CaNiCN, (100)-oriented film, about 9 Å thick, orientation given in the ordered crystal's axes, with lead in place of the outermost calcium by DFT-PBEsol => E_vac − EF 3.84 eV
MgZnRhO4 (Imma), (101) surface, ending in half a plane of Mg over Zn by DFT-r2SCAN => E_vac − EF 3.72 eV
RuIrPdPt (P4mm), (001) surface, ending in Pd over Ir by DFT-r2SCAN => E_vac − EF 4.83 eV
La2Ni2In (Pbam, No. 55), (010) surface plane, La-terminated, with Ni beneath by DFT-r2SCAN => E_vac − EF 2.56 eV
V6MnGa (Pm-3), (110) surface, ending in 2 V over 2 V and MnGa by DFT-r2SCAN => E_vac − EF 4.15 eV
Ba3O2Cl (C2/m, No. 12), (10-1) surface plane by DFT-r2SCAN => E_vac − EF 2.31 eV
NiMn2O6 (P-31m, No. 162), (10-10) surface plane, MnO2-terminated, with NiO2 beneath by DFT-r2SCAN => E_vac − EF 6.91 eV
Sc2Pd2In (P4/mbm, No. 127), (110) surface plane, Sc-terminated, with Pd beneath by DFT-r2SCAN => E_vac − EF 3.26 eV
Y2Si (I4/mmm, No. 139), (101) surface plane by DFT-r2SCAN => E_vac − EF 2.91 eV
Ca5Au2 (C2/c, No. 15), (11-1) surface plane by r²SCAN+rVV10 => E_vac − EF 2.90 eV
Hf2Ti3C4 (C2/m, No. 12), (201) surface plane by DFT-r2SCAN => E_vac − EF 3.53 eV
LiCo2Si (Fm-3m), (331) surface, no spin by DFT-r2SCAN => E_vac − EF 3.78 eV
ZnMoF6 (R-3, No. 148), (11-20) surface plane, slab thickness = 7.8 Å by DFT-r2SCAN => E_vac − EF 6.08 eV
Mg2B25 (P-4n2, No. 118), (110) surface plane, terminated by MgB1.5 (out of MgB2), with 2 B beneath by DFT-r2SCAN => E_vac − EF 3.96 eV
Bi2Se (P-3m1, No. 164), (0001) surface plane, Bi-terminated, with Bi and Bi beneath by r²SCAN+rVV10 => E_vac − EF 4.11 eV
Ta2VMo3 (P4/mmm, No. 123), (101) surface plane, slab thickness = 11.9 Å by DFT-PBEsol => E_vac − EF 3.84 eV
TiRuGe (Ima2, No. 46), (011) surface plane, Ge-terminated, with Ti2Ru2 beneath by DFT-r2SCAN => E_vac − EF 4.36 eV
ZrNi2Rh (Cmcm, No. 63), (041) surface plane by DFT-r2SCAN => E_vac − EF 4.43 eV
FeAs4 (C2/m, No. 12), (001) surface plane, slab thickness = 9.3 Å by DFT-r2SCAN => E_vac − EF 4.98 eV
CrRu4Ga3 (I4/mmm, No. 139), (116) surface plane by DFT-PBEsol => E_vac − EF 4.70 eV
LaY4In5 (P4/mmm, No. 123), (001) surface plane, terminated by a half layer of La, with In beneath by DFT-r2SCAN => E_vac − EF 2.12 eV
Pt3Ni (Pmmm, No. 47), (110) surface plane, slab thickness = 4.4 Å by DFT-HSE06 (remark: doubtful) => E_vac − EF 5.38 eV
HfTa6Mo2 (C2/m, No. 12), (100) surface plane, slab thickness = 9.8 Å by SCAN+rVV10 => E_vac − EF 4.03 eV
Ba2Fe2OSe2F2 (I4/mmm, No. 139), (100) surface plane, slab thickness = 8.2 Å by DFT-PBEsol => E_vac − EF 3.21 eV